monoclinic Zn(N3)2 (zinc azide) [C2, #5] by r2SCAN with independent particles and HSE06's gap, at 589 nm → birefringence Δn at 589 nm for a photon energy below the direct gap 0.700, index of refraction at λ = 589 nm (if hν is below the direct bandgap) 1.90